Computed values

[r²SCAN] CsGeO6Cl (space group P312), +1.6% uniaxial strain along [11-20], other dimensions held: energy difference ΔE with respect to the unstrained lattice = 1.876 meV atom⁻¹, uniaxial stress (+ tensile, − compressive) = 2.991 GPa